Simulation summary

| compound | method | displacement energy Ed [eV] | threshold electron energy Eth for atomic displacement [keV] | FP formation energy [eV] | defect-pair relaxation volume V_rel [Å^3] |
|---|---|---|---|---|---|
| In recoil in GaAs under +1.5% strain | VASP (LDA) | 10.1 | 384 | 4.63 | -2.47 |